Crystal, Space group, Method, Result
CoGeIrO₆, P3̄1c, r2SCAN+U, mean Bader basin volume (Co) 9.2 Å³; mean Bader basin volume (Ge) 6.1 Å³; mean Bader basin volume (Ir) 10.7 Å³; mean Bader basin volume (O) 11.3 Å³
TaPd₂Se₃, P2₁/m, r2SCAN+rVV10, mean Bader basin volume (Pd) 17.9 Å³; mean Bader basin volume (Ta) 13.0 Å³; mean Bader basin volume (Se) 25.7 Å³
K₃EuV₂O₈, P2₁/m, r2SCAN, mean Bader basin volume (K) 19.1 Å³; mean Bader basin volume (Eu) 15.1 Å³; mean Bader basin volume (V) 7.4 Å³; mean Bader basin volume (O) 16.5 Å³
CrMn6P4, P-6m2, r2SCAN, mean Bader basin volume (Cr) 11.0 Å³; mean Bader basin volume (Mn) 10.3 Å³; mean Bader basin volume (P) 16.2 Å³
Y₂Rh₁₂P₇, P3̄, r2SCAN, mean Bader basin volume (Y) 13.7 Å³; mean Bader basin volume (Rh) 15.2 Å³; mean Bader basin volume (P) 13.2 Å³
NaMnP₂O₇, P2₁, r2SCAN+U, mean Bader basin volume (Na) 9.1 Å³; mean Bader basin volume (Mn) 7.9 Å³; mean Bader basin volume (P) 2.8 Å³; mean Bader basin volume (O) 15.6 Å³
NaSnN, P6₃mc, r2SCAN+rVV10, mean Bader basin volume (Na) 9.2 Å³; mean Bader basin volume (Sn) 25.4 Å³; mean Bader basin volume (N) 17.0 Å³
Cs3Y2PuTe6, C2/m, r2SCAN+rVV10, mean Bader basin volume (Cs) 40.1 Å³; mean Bader basin volume (Y) 16.8 Å³; mean Bader basin volume (Pu) 23.6 Å³; mean Bader basin volume (Te) 49.5 Å³
MgMn2Au8, C2/m, r2SCAN, mean Bader basin volume (Mg) 5.6 Å³; mean Bader basin volume (Mn) 11.2 Å³; mean Bader basin volume (Au) 19.9 Å³
BiCdO₂Br, P2₁/m, r2SCAN+rVV10, mean Bader basin volume (Bi) 21.7 Å³; mean Bader basin volume (Cd) 15.9 Å³; mean Bader basin volume (O) 13.7 Å³; mean Bader basin volume (Br) 33.6 Å³
Sc4MgRhIr2, R-3m, r2SCAN, mean Bader basin volume (Sc) 10.6 Å³; mean Bader basin volume (Mg) 6.7 Å³; mean Bader basin volume (Rh) 22.7 Å³; mean Bader basin volume (Ir) 33.9 Å³
MgPtAuZn, F4̄3m, r2SCAN, mean Bader basin volume (Mg) 5.1 Å³; mean Bader basin volume (Pt) 23.4 Å³; mean Bader basin volume (Au) 22.2 Å³; mean Bader basin volume (Zn) 11.5 Å³